Crystal, Space group, Functional, Result
orthorhombic VCr₃, No. 71, SevenNet-0 (machine-learned potential), highest zone-centre vibration of the computed cell 233.2 cm⁻¹
cubic barium tin oxide, No. 221, SevenNet-l3i5 (machine-learned potential), highest zone-centre vibration of the computed cell 687.8 cm⁻¹
tetragonal Ba₃SrBr₄I₄, No. 107, PET-OMat-S (machine-learned potential), highest zone-centre vibration of the computed cell 133.7 cm⁻¹; energy of mixing from BaBrI and SrBrI in the P4/nmm structure 3.246 meV/atom